Q: What does MS2 give for AlO<sub>3</sub>Y (R-3c, No. 167)?
A: The unit cell volume (hexagonal axes) is 301.6 Å³, the number of formula units Z is 6 and the volume per atom is 10.05 Å³.

Task: estimate the vdW-DF2 result for C54 Ge<sub>2</sub>Ti.
Answer: unit-cell volume 432.6 Å³ and number of formula units Z 8

Task: estimate the MACE-MPA-0 (machine-learned potential) result for LaOSe<sub>2</sub>Te (P4/nmm, No. 129).
Answer: unit cell volume (Z = 2) 240.8 Å³

Task: estimate the r²SCAN result for WAu5 (P2/m) (remark: doubtful: the cells may be in different spin or electronic states, so their differences needn't come from the stated change).
Answer: conventional cell volume 103.3 Å³, number of atoms in the cell 6 and volume per atom 17.21 Å³